Laboratory data

Experiment gives Ti0.61Nb0.39 (normal state) a Sommerfeld coefficient of 9.49 mJ/(mol K²).
Experiment gives Nb (bcc) a Sommerfeld coefficient of 7.53 mJ/(mol K²).
Experiments find that Zn has a Sommerfeld coefficient of 0.633 mJ/(mol K²).
Experiments find that La0.9Th0.1C1.6 (I-43d, sesquicarbide, Pu2C3 type) has a Sommerfeld coefficient of 2.301 mJ/(mol K²).
Experiment gives VC0.83 (Fm-3m, B1 (NaCl type)) a Sommerfeld coefficient of 2.8 mJ/(mol K²).
Experiment gives URu2Si2 (I4/mmm, ThCr2Si2 type, ordered state) a Sommerfeld coefficient of 50 mJ/(mol K²).
Experiments find that SrAlSi has a Sommerfeld coefficient of 5.4 mJ/(mol K²).
Experiment gives V3Ga (Pm-3n, A15) a Sommerfeld coefficient of 96.8 mJ/(mol K²).